DFT results

Compound; Space group; Case; Functional; Surface electron affinity [eV]
GaAlP2; R-3m; (11-20) surface, 5.8 Å film; LDA; 4.98